According to GW (G0W0 from HSE06), orthorhombic perovskite ZnGeO3 has a theoretical max. energy gap near E_F of 4.768 eV and a theoretical energy gap between occupied and unoccupied states of 4.768 eV.
According to BEEF-vdW, K2B4O7 (P-1, triclinic) has a theoretical minimum vertical gap between the valence and conduction bands of 4.78 eV.